Computed values

CdCl$_2$ [R$\bar{3}$m] by revTPSS (remark: it relaxed far from the starting structure) => unit-cell volume (hexagonal axes, Z = 3) 285.9 Å³
W$_2$ZrHf$_3$Si$_6$C$_{12}$ [P31m] by PET-OMat-S (machine-learned potential) => unit-cell volume (24 atoms) 306.2 Å³
Re$_2$MoTi [Fm$\bar{3}$m] by SCAN => unit-cell volume 237.5 Å³, number of atoms in the cell 16
A15 IrTi$_3$ by PET-MAD-S 1.6 (machine-learned potential) => unit-cell volume (Z = 2) 125.2 Å³
ZrMoSi6 [P4/mmm] by r2SCAN meta-GGA => unit-cell volume 117.2 Å³, number of atoms in the cell 8
Y$_2$Sc$_2$O$_6$H$_2$Se [P6$_3$/mmc] by vdW-DF-cx => unit-cell volume 324.7 Å³, number of formula units Z 2
InSc$_2$SbO$_6$ [R3] by r2SCAN meta-GGA => unit-cell volume (hexagonal axes, Z = 3) 382.5 Å³
CoHgKCl$_6$ [C2] by r2SCAN+U+rVV10 => unit-cell volume 542.0 Å³, number of atoms in the cell 18
Co$_6$Zr$_3$Si$_2$ [Im$\bar{3}$m] by r2SCAN meta-GGA => unit-cell volume 597.5 Å³, number of formula units Z 4
Tm$_4$O$_5$Te [P$\bar{3}$m1] by r2SCAN meta-GGA => unit-cell volume 152.1 Å³, number of formula units Z 1, volume per atom 15.21 Å³
Mg$_3$CdO$_4$ [Pm] by GGA-PBEsol => unit-cell volume 103.2 Å³, number of formula units Z 1, volume per atom 12.90 Å³
URh2Sn2 [I4/mmm] by SevenNet-0 (machine-learned potential) (remark: not the ground state) => unit-cell volume (10 atoms) 218.2 Å³
Zr2VCo2Cu [P1] by r2SCAN+rVV10 => unit-cell volume (12 atoms) 172.4 Å³
HfFr$_4$Te$_4$ [Fmm2] by r2SCAN meta-GGA => unit-cell volume (Z = 4) 1941 Å³
V$_5$Ge [Cmmm] by GGA-PBEsol => unit-cell volume (12 atoms) 156.6 Å³
RbIBr$_2$ [R$\bar{3}$m] by WC => unit-cell volume (hexagonal axes, 12 atoms) 435.6 Å³, volume per atom 36.30 Å³